Simulation summary

r2SCAN predicts that FeIr (Pm-3m, no. 221) has a unit cell volume (2 atoms) of 26.70 Å³.

PET-OMat-S (machine-learned potential) predicts that Mg5Se4Te (R3m, no. 160) has a volume of the conventional unit cell (hexagonal axes) of 851.4 Å³ and a number of formula units Z of 3.

PET-MAD-S 1.6 (machine-learned potential) predicts that Ba2PdO3 (Immm, no. 71) has a cell volume V (12 atoms) of 210.0 Å³ and a volume per atom of 17.50 Å³.

r2SCAN gives KZrF5 (Immm, no. 71) a volume of the unit cell (14 atoms) of 283.2 Å³.

LDA gives ScBrI2 (Cm) a cell volume of 297.0 Å³, a number of formula units Z of 2 and a volume per atom of 37.12 Å³.

PET-OMAD-S (machine-learned potential) predicts that BaCa4Te3Se2 (Cm, no. 8) has a unit-cell volume of 614.8 Å³ and a number of formula units Z of 2.

HSE06+D3 gives LuAlTe3 (R3m, no. 160) a cell volume (hexagonal axes, Z = 3) of 456.8 Å³ and a volume per atom of 30.45 Å³.

HSE06 predicts that AsGaCl6 (R-3) has a cell volume (hexagonal axes, 24 atoms) of 548.8 Å³.

LDA gives Pd4Cu5 (Immm, no. 71) a cell volume V of 223.0 Å³ and a number of formula units Z of 2.

LDA predicts that LiBaAs (P-6m2, no. 187) has a conventional cell volume (Z = 1) of 76.48 Å³.

PET-MAD-S 1.6 (machine-learned potential) predicts that MgZn3S4 (P-43m, no. 215) has a conventional cell volume of 162.5 Å³, a number of formula units Z of 1 and a volume per atom of 20.31 Å³.

PET-OMat-S (machine-learned potential) gives MnFe2Pt2Co (P4/mmm, no. 123) a conventional cell volume of 80.84 Å³ and a number of formula units Z of 1.

r2SCAN gives Ba2LaNbO6 (C2/m, no. 12) a volume of the conventional unit cell of 323.2 Å³ and a number of atoms in the cell of 20.

PBE gives GeSi2C3 (P3m1) a unit cell volume of 133.6 Å³ and a number of formula units Z of 2.

AM05 gives Mg2NbCu3 (P4/mmm, no. 123) a unit cell volume (Z = 1) of 88.90 Å³ and a volume per atom of 14.82 Å³.

r2SCAN gives Li2Zn3 (P-3m1) a cell volume V (Z = 1) of 78.56 Å³.

PBE gives LaAu2 (Imma, no. 74) a cell volume V (12 atoms) of 293.8 Å³.

LDA gives zinc-blende SiGe (F-43m) a unit cell volume (8 atoms) of 164.7 Å³ and a volume per atom of 20.59 Å³.

r2SCAN predicts that L12 PuPd3 has a unit-cell volume (4 atoms) of 68.65 Å³.

r2SCAN gives Ti2GeO6 (P-31m, no. 162) a volume of the unit cell (9 atoms) of 87.75 Å³.

SevenNet-0 (machine-learned potential) gives CaMn2As2 (P-3m1, no. 164) a cell volume V of 96.67 Å³, a number of atoms in the cell of 5 and a volume per atom of 19.33 Å³.

PBEsol predicts that hexagonal Pd2Ge (P-62m, no. 189) has a unit cell volume of 132.4 Å³, a number of formula units Z of 3 and a volume per atom of 14.71 Å³.

PET-OMat-S (machine-learned potential) gives Ga4AlAs5 (I-4) a conventional cell volume (20 atoms) of 475.4 Å³ and a volume per atom of 23.77 Å³.

PET-OMat-S (machine-learned potential) predicts that ZnSiN2 (P3m1) has a unit cell volume (4 atoms) of 43.09 Å³ and a volume per atom of 10.77 Å³.